[r2SCAN+U+rVV10] ZnMn₃O₇·3H₂O (space group R3̄): K0 = 93 GPa
[r2SCAN] ScMgRhIr (space group F4̄3m): K0 = 155 GPa